Simulation summary

- Zn3CdTe4 [P-43m]: bond-order (force field) unit cell volume (8 atoms) 232.0 Å³, volume per atom 29.00 Å³
- Lu7Y2Pd6Cu [C2/m]: r²SCAN cell volume V (Z = 4) 1437 Å³
- Ge2 Pt1 Ti6 [P-62m]: HISS cell volume V (Z = 1) 144.6 Å³
- Pd5 Sr1 [F-43m]: PET-OMat-S (machine-learned potential) unit cell volume (24 atoms) 443.9 Å³